According to r2SCAN+rVV10, KHgAs (P63/mmc) has an avg. Bader charge (K) of 0.79 e, an avg. Bader charge (Hg) of -0.11 e and an avg. Bader charge (As) of -0.67 e. At the r2SCAN+U level, CaMo3(BO3)4 (C2) shows an energy above the hull (EAH) of 58 meV atom⁻¹ and a mass per unit volume of 4.27 g/cc.